Calculated properties

| Compound | Symmetry | Functional | Remark | Result |
|---|---|---|---|---|
| CsNiNp<sub>2</sub>S<sub>4</sub> | Cmcm | r²SCAN | - | magnitude of the Ni quadrupole coupling constant 14.0 MHz; highest pure quadrupole resonance frequency of nickel 7.20 MHz |
| LiNiO<sub>2</sub> | C2/m | r2SCAN+U | the magnetic order is undecided | largest atom-resolved magnetic moment 0.94 Bohr magnetons; net magnetization 0.12 T; E(lowest non-FM order) − E(FM) -59 meV per magnetic atom |
| GaSe monolayer with a hexagonal Si<sub>3</sub>N<sub>4</sub>(0001) overlayer | - | r2SCAN+rVV10 | this method missed its lab check | out-of-plane static dielectric constant of the film material (bulk value) 7.77; bulk high-frequency dielectric constant of the film material along the film normal 4.09 |
| Ti<sub>5</sub>Zn<sub>2</sub> | C2/m | r²SCAN | - | electric field gradient V<sub>zz</sub> at Zn 2.01 ×10²¹ V/m²; EFG asymmetry parameter η at the Zn site 0.55; magnitude of the Zn quadrupole coupling constant 5.92 MHz; highest pure quadrupole resonance frequency of zinc 1.69 MHz |
| KAlS<sub>2</sub> | I-42d | PET-OMAD-S+D3(BJ) (machine-learned potential) | - | minimum optical phonon frequency ω<sub>min</sub> at the Γ point (imaginary modes negative) 77.46 cm⁻¹ |
| K<sub>6</sub>GaBi<sub>3</sub> | P2<sub>1</sub>/m | r2SCAN+rVV10 | - | energy above the hull (EAH) 0.0 meV/atom; energy of cohesion 2.11 eV per atom; ρ 4.08 g/cm3; heat of formation with spin-orbit effects included -0.486 eV per atom |
| Pnnm FeSe2(101) on P4/nmm CaHI(001) | - | r2SCAN+rVV10 | - | ideal work of separation 0.36 J m-2; minimum distance across the interface d<sub>min</sub> 3.48 Å; interfacial dipole energy 0.35 eV |
| Ti3AgZn4 | Pmmm | r²SCAN | - | electric field gradient V<sub>zz</sub> at Ag 6.77 ×10²¹ V/m²; EFG asymmetry parameter η at the Ag site 0.29 |